DFT results

Formula, Space group, Theory, Remark, Magnetic moment per atom [μ_B/atom]
NiO, Fm-3m, r²SCAN+rVV10, in its own antiferromagnetic order, 0.00
monoclinic Ga(OH)2F, "P21/c, no. 14", vdW-DF3-opt2, -, 0.00